- polar orthorhombic HfO2 in Pca21, Sc at the Hf position complexed with Si at the Hf position (Sc_Hf–Si_Hf): HSE06 complex binding energy (positive means attraction) for Sc_Hf′ + Si_Hf• ⇌ (Sc_Hf-Si_Hf)× 0.38 eV, complex binding energy (positive means attraction) for Sc_Hf′ + Si_Hf× ⇌ (Sc_Hf-Si_Hf)′ 0.16 eV, complex binding energy (positive means attraction) for Sc_Hf′ + Si_Hf′ ⇌ (Sc_Hf-Si_Hf)′′ 0.10 eV, complex binding energy (positive means attraction) for Sc_Hf′ + Si_Hf′′ ⇌ (Sc_Hf-Si_Hf)′′′ -0.10 eV
- wurtzite AlN, Y at the Al position complexed with Zr at the Al position (Y_Al–Zr_Al): PBE0 complex binding energy (positive means attraction) for Y_Al× + Zr_Al• ⇌ (Y_Al-Zr_Al)• 0.00 eV, complex binding energy (positive means attraction) for Y_Al× + Zr_Al× ⇌ (Y_Al-Zr_Al)× 0.24 eV, complex binding energy (positive means attraction) for Y_Al× + Zr_Al′ ⇌ (Y_Al-Zr_Al)′ 0.54 eV
- β-Ga2O3 in C2/m, Li on Ga's site next to interstitial H: HSE06 complex binding energy (positive means attraction) for Li_Ga× + H_i• ⇌ (Li_Ga-H_i)• 0.84 eV, complex binding energy (positive means attraction) for Li_Ga′ + H_i• ⇌ (Li_Ga-H_i)× 1.14 eV, complex binding energy (positive means attraction) for Li_Ga′′ + H_i• ⇌ (Li_Ga-H_i)′ 1.42 eV
- sphalerite ZnTe, N at the Te position complexed with P at the Te position (N_Te–P_Te): HSE06 complex binding energy (positive means attraction) for N_Te′ + P_Te′ ⇌ (N_Te-P_Te)′′ -0.42 eV
- wurtzite GaN in P63mc, C at the Ga position complexed with Zn at the Ga position (C_Ga–Zn_Ga): r²SCAN complex binding energy (positive means attraction) for C_Ga• + Zn_Ga× ⇌ (C_Ga-Zn_Ga)• 0.94 eV, complex binding energy (positive means attraction) for C_Ga• + Zn_Ga′ ⇌ (C_Ga-Zn_Ga)× 0.67 eV
- wurtzite ZnO, In at the Zn position complexed with Na at the Zn position (In_Zn–Na_Zn): HSE06 (remark: a level of Na_Zn may be missing) complex binding energy (positive means attraction) for In_Zn• + Na_Zn′ ⇌ (In_Zn-Na_Zn)× 0.50 eV
- rhombohedral LaAlO3 in R-3c, F on O's site next to Sr on La's site: HSE06 complex binding energy (positive means attraction) for F_O• + Sr_La× ⇌ (F_O-Sr_La)• 0.14 eV, complex binding energy (positive means attraction) for F_O• + Sr_La′ ⇌ (F_O-Sr_La)× 0.27 eV
- diamond cubic Si, Se on a lattice site complexed with a Ni interstitial (Se_Si–Ni_i): HSE06 complex binding energy (positive means attraction) for Se_Si•• + Ni_i× ⇌ (Se_Si-Ni_i)•• -0.02 eV, complex binding energy (positive means attraction) for Se_Si• + Ni_i× ⇌ (Se_Si-Ni_i)• 0.04 eV, complex binding energy (positive means attraction) for Se_Si× + Ni_i× ⇌ (Se_Si-Ni_i)× 0.16 eV
- zincblende AlAs in F-43m, Te at the As position complexed with an Al vacancy defect (Te_As–Vac_Al): HSE06 (remark: v_Al(+1) can rearrange into a lower defect; v_Al can rearrange into a lower defect) complex binding energy (positive means attraction) for Fermi energy at the valence band edge 0.65 eV
- InGaZnO4 in P2/m, vacancy of O next to a vacancy of Zn, an ordered alloy: HSE06 complex binding energy (positive means attraction) for Vac_O•• + Vac_Zn′′ ⇌ (Vac_O-Vac_Zn)× 1.97 eV
- monoclinic ZrO2 in P21/c, Ge on Zr's site next to La on Zr's site: r²SCAN complex binding energy (positive means attraction) for Ge_Zr× + La_Zr× ⇌ (Ge_Zr-La_Zr)× 1.01 eV, complex binding energy (positive means attraction) for Ge_Zr× + La_Zr′ ⇌ (Ge_Zr-La_Zr)′ 0.62 eV, complex binding energy (positive means attraction) for Ge_Zr′′ + La_Zr′ ⇌ (Ge_Zr-La_Zr)′′′ -0.15 eV
- MgO in Fm-3m, Sc on Mg's site next to Ti on Mg's site: HSE06 complex binding energy (positive means attraction) for Fermi energy at the valence band edge -0.89 eV, complex binding energy (positive means attraction) for Fermi energy at mid-gap -0.41 eV, complex binding energy (positive means attraction) for Fermi energy at the conduction band edge 0.81 eV, complex binding energy (positive means attraction) for neutral defects 0.81 eV